{"formula": "Pt6CuAl", "sg": "P4/mmm", "xc": "r2SCAN", "main component Vzz of the EFG tensor at Al [×10²¹ V/m²]": -0.24, "electric field gradient asymmetry η at the aluminum nucleus": 0.00, "size of the Al NMR quadrupolar coupling CQ [MHz]": 0.866, "highest NQR transition frequency for Al [MHz]": 0.260}
{"formula": "As2O2Te", "sg": "I4/mmm", "xc": "r2SCAN+rVV10", "E_form [eV atom⁻¹]": -0.38}